Br2F8K (space group #12) by r2SCAN+rVV10 => hull distance 56 meV/atom, cohesive energy per atom 2.37 eV/atom, D_calc 3.10 g cm⁻³
FrH2AsO4 (space group Fdd2) by r2SCAN => hull distance 0.0 meV/atom, D_calc 4.52 g cm⁻³, E_form (SOC) -1.447 eV/atom
B2Nb3O12Rb3 (space group #157) by r2SCAN => hull distance 0.0 meV/atom, cohesive energy per atom 6.13 eV/atom, D_calc 4.56 g cm⁻³
Ni3Pd5 (space group #123) by r2SCAN => hull distance 18 meV/atom, cohesive energy per atom 4.31 eV/atom, D_calc 10.92 g cm⁻³
K4Br3Cl (space group Pm-3m) by r2SCAN+rVV10 => hull distance 7 meV/atom, cohesive energy per atom 3.23 eV/atom, D_calc 2.64 g cm⁻³
Fr3O4Os (space group #139) by r2SCAN => hull distance 0.0 meV/atom, D_calc 7.76 g cm⁻³, E_form (SOC) -1.432 eV/atom
O13P3W2 (space group #2) by r2SCAN+U => hull distance 1 meV/atom, D_calc 4.25 g cm⁻³
Cl7PoTi3 (space group #156) by r2SCAN+U+rVV10 => hull distance 65 meV/atom, D_calc 3.44 g cm⁻³, E_form (SOC) -1.641 eV/atom
Rb3NpTi2O8 (space group P-3m1) by r2SCAN => hull distance 66 meV/atom, cohesive energy per atom 5.64 eV/atom, D_calc 4.72 g cm⁻³, E_form (SOC) -2.869 eV/atom
Ba6BiPSb2 (space group #14) by r2SCAN+rVV10 => hull distance 67 meV/atom, cohesive energy per atom 3.70 eV/atom, D_calc 4.79 g cm⁻³, E_form (SOC) -1.195 eV/atom
Ba3O9Sc4 (space group #148) by r2SCAN => hull distance 0.0 meV/atom, cohesive energy per atom 6.51 eV/atom, D_calc 5.30 g cm⁻³
BiIrCl6 (space group C2) by r2SCAN+rVV10 => hull distance 40 meV/atom, cohesive energy per atom 3.21 eV/atom, D_calc 4.80 g cm⁻³, E_form (SOC) -0.917 eV/atom
RbTlIn2Br8 (space group I-4) by r2SCAN+rVV10 => hull distance 23 meV/atom, cohesive energy per atom 2.86 eV/atom, D_calc 4.51 g cm⁻³, E_form (SOC) -1.144 eV/atom
Ag2Br6LiY (space group #148) by r2SCAN+rVV10 => hull distance 18 meV/atom, cohesive energy per atom 3.47 eV/atom, D_calc 4.89 g cm⁻³
Ba7EuIr2O12 (space group #155) by r2SCAN => hull distance 8 meV/atom, cohesive energy per atom 5.40 eV/atom, D_calc 7.52 g cm⁻³, E_form (SOC) -2.470 eV/atom
CuOSbSe (space group #39) by r2SCAN => hull distance 73 meV/atom, cohesive energy per atom 3.59 eV/atom, D_calc 6.48 g cm⁻³, E_form (SOC) -0.627 eV/atom
GdMnRbS3 (space group #63) by r2SCAN+rVV10 => hull distance 12 meV/atom, cohesive energy per atom 4.75 eV/atom, D_calc 4.17 g cm⁻³
F5TiTl (space group #74) by r2SCAN => hull distance 23 meV/atom, cohesive energy per atom 4.82 eV/atom, D_calc 4.78 g cm⁻³, E_form (SOC) -3.191 eV/atom
I2NpO2Pr (space group #99) by r2SCAN+rVV10 (remark: 4f levels left out) => hull distance 28 meV/atom, D_calc 7.26 g cm⁻³, total mag. moment w/o 4f contribution 0.00 μB per formula unit
P3Ru (space group #2) by r2SCAN => hull distance 0.0 meV/atom, cohesive energy per atom 4.72 eV/atom, D_calc 5.26 g cm⁻³
C14H14BrNO3 (space group #2) by r2SCAN+rVV10 => hull distance 200 meV/atom, cohesive energy per atom 4.95 eV/atom, D_calc 1.69 g cm⁻³
Co2CuF8Pb (space group #65) by r2SCAN+U => hull distance 85 meV/atom, D_calc 5.48 g cm⁻³, E_form (SOC) -2.176 eV/atom
CaH2At2 (space group C2/m) by r2SCAN+rVV10 => hull distance 19 meV/atom, D_calc 4.80 g cm⁻³, E_form (SOC) -0.841 eV/atom
MnO5Sr2Ti (space group #46) by r2SCAN+U => hull distance 42 meV/atom, D_calc 4.82 g cm⁻³